Simulation summary

## Zr3N4 (P4/mmm)
DFT-r2SCAN results
D_calc: 5.87 g/cm³
ΔE vs. competing phases: 249 meV per atom
DOS at the Fermi level: 0.24 per eV per atom
lab value: Zr3N4 (phase not stated): density 5.9 g/cm³

## B19 WIr (Pmma)
DFT-PBE results
D_calc: 20.62 g/cm³
ΔE vs. competing phases: -68 meV per atom
cohesive energy: 8.17 eV per atom
DOS at the Fermi level: 0.62 per eV per atom

## Ta6Ni16Be7 (Fm-3m)
DFT-r2SCAN results
D_calc: 10.81 g/cm³
ΔE vs. competing phases: -8 meV per atom
cohesive energy: 5.52 eV per atom
DOS at the Fermi level: 0.60 per eV per atom

## MnFeO(PO4) (C2/c)
DFT-r2SCAN results
D_calc: 4.06 g/cm³
ΔE vs. competing phases: 23 meV per atom
cohesive energy: 5.30 eV per atom
DOS at the Fermi level: 0.08 per eV per atom